Computed values

EuAlSn (P63/mmc) by r2SCAN → cell volume (Z = 4) 321.4 Å³
In4AlSb5 (R3m) by PBE → cell volume (hexagonal axes) 1056 Å³, number of formula units Z 3, volume per atom 35.18 Å³